Simulation summary

Calculations on AlCsSe$_{2}$ (space group C2/c) with DFT-r2SCAN yield a heat of formation of -1.40 eV per atom.